Calculated properties

YMnInSe$_{3}$ (P2$_{1}$/m, no. 11) (for T = 300 K) was studied in r2SCAN+rVV10, where its size of cubic forces relative to harmonic forces in per cent for classical thermal motion equals 23, its percentage contribution of four-phonon processes to the scattering of heat-carrying phonons equals 22 and its percentage of lattice thermal conductivity from wave-like tunnelling equals 19.
BaNd$_{2}$MnS$_{5}$ (I4/mcm, no. 140) (for T = 300 K) was studied in r²SCAN, where its size of cubic forces relative to harmonic forces in per cent for classical thermal motion equals 18, its percentage contribution of four-phonon processes to the scattering of heat-carrying phonons equals 10 and its percentage of lattice thermal conductivity from wave-like tunnelling equals 20.